| Formula | Space group | System | Functional | Result |
|---|---|---|---|---|
| Ta5NbW6 | Immm | (001) surface, 13.6 Å film | PBEsol | average DOS within approximately ±0.2 eV of the Fermi level 0.801 states/eV per atom |
| ZnZrMg | P4/nmm, No. 129 | +4.5% shear deformation between [100] and [001] | PBEsol | average DOS within approximately ±0.2 eV of the Fermi level 0.550 states/eV per atom; strain energy 7.039 meV per atom; shear stress 2.612 GPa |
| Pd$_{6}$MnSc | P4/mmm, No. 123 | - | HSE12s | average DOS within approximately ±0.2 eV of the Fermi level 0.475 states/eV per atom; spin polarisation near the Fermi level -34.30 %; maximum local spin moment 4.540 Bohr magnetons |
| Sc3CoAg2 | P4/mmm | +2.25% biaxial strain in the (001) plane, other dimensions held | MS0 | average DOS within approximately ±0.2 eV of the Fermi level 0.630 states/eV per atom; spin polarisation near the Fermi level 10.30 %; maximum local spin moment 1.416 Bohr magnetons |
| Nb$_{4}$Ta$_{3}$Hf | Cmmm, No. 65 | - | LDA | average DOS within approximately ±0.2 eV of the Fermi level 1.599 states/eV per atom |
| TaAs | Fm-3m, No. 225 | - | LDA | average DOS within approximately ±0.2 eV of the Fermi level 0.786 states/eV per atom; average electron speed at the Fermi level 6.090 10⁵ m/s |
| TaRu | P4/nmm | - | r2SCAN | average DOS within approximately ±0.2 eV of the Fermi level 0.766 states/eV per atom; average electron speed at the Fermi level 3.645 10⁵ m/s |
| IrNiCu5 | Cm | - | vdW-DF-C09 | average DOS within approximately ±0.2 eV of the Fermi level 0.598 states/eV per atom |